monoclinic C$_{7}$H$_{4}$IN (P2$_{1}$/c, #14)
functional: r2SCAN+rVV10
theoretical band gap E$_{g}$: 3.2 eV

A15 SnV$_{3}$ (Pm$\bar{3}$n, #223)
functional: HSE06 hybrid DFT
theoretical band gap E$_{g}$: 0.1 eV
experiment: band gap = 0 eV (A15, a metal, no gap)